Computed values

Crystal, Space group, Case, Functional, Result
Y4N2Te2S, No. 12, temp. 300 K, r2SCAN meta-GGA, lattice thermal conductivity along the a axis 4.4 W/m-K; b-direction phonon thermal conductivity kph 5.4 W/m-K; lattice part of the thermal conductivity along c 3.9 W/m-K
CaMg2WN4, No. 31, temp. 300 K, r2SCAN meta-GGA, lattice thermal conductivity along the a axis 22 W/m-K; b-direction phonon thermal conductivity kph 13 W/m-K; lattice part of the thermal conductivity along c 17 W/m-K
SrMg(SO4)2, R-3, at 300 K, r2SCAN meta-GGA, lattice thermal conductivity along the a axis 2.4 W/m-K; b-direction phonon thermal conductivity kph 2.4 W/m-K; lattice part of the thermal conductivity along c 1.6 W/m-K
Ba8SrSb6, No. 148, temp. 600 K, r2SCAN+rVV10, "phonon thermal conductivity 0.54 W/m-K; lattice thermal conductivity κl in the absence of isotopic disorder 0.54 W/m-K; phonon thermal conductivity for a grain size of 100 nm 0.45 W/m-K; thermal diffusivity due to phonons 0.57 mm²/s; isochoric heat capacity Cv 0.95 MJ/(m³ K); anharmonic linewidth/frequency (heat-capacity-weighted, %) 7.5"
hexalithium uranate, No. 166, temp. 600 K, r2SCAN meta-GGA, lattice thermal conductivity along the a axis 4.8 W/m-K; b-direction phonon thermal conductivity kph 4.8 W/m-K; lattice part of the thermal conductivity along c 4.8 W/m-K
CuNiO2, No. 12, temp. 600 K, r2SCAN+U, lattice thermal conductivity along the a axis 10 W/m-K; b-direction phonon thermal conductivity kph 14 W/m-K; lattice part of the thermal conductivity along c 13 W/m-K
hafnium diselenide, No. 166, temp. 300 K, r2SCAN+rVV10, "phonon thermal conductivity 8.6 W/m-K; lattice thermal conductivity κl in the absence of isotopic disorder 8.7 W/m-K; phonon thermal conductivity for a grain size of 100 nm 4.4 W/m-K; thermal diffusivity due to phonons 5.6 mm²/s; isochoric heat capacity Cv 1.53 MJ/(m³ K); anharmonic linewidth/frequency (heat-capacity-weighted, %) 2.8"
SrGe3S4, No. 6, temp. 300 K, r2SCAN meta-GGA, "phonon thermal conductivity 1.9 W/m-K; lattice thermal conductivity κl in the absence of isotopic disorder 1.9 W/m-K; phonon thermal conductivity for a grain size of 100 nm 1.6 W/m-K; thermal diffusivity due to phonons 1.1 mm²/s; isochoric heat capacity Cv 1.73 MJ/(m³ K); anharmonic linewidth/frequency (heat-capacity-weighted, %) 3.0"